Simulation summary

Q: What does r²SCAN give for a disordered solid solution of GaN1−xSbx (x = 0.062) (P63mc, No. 186)?
A: The formation energy is -0.47 eV per atom.

Q: What does r²SCAN give for Y2ScCu4Si4 (Immm)?
A: The field gradient Vzz (Cu) is -2.44 ×10²¹ V/m², the field gradient's asymmetry (Cu) is 0.58, the quadrupole coupling size (Cu) is 13.0 MHz and the highest NQR line (Cu) is 6.85 MHz.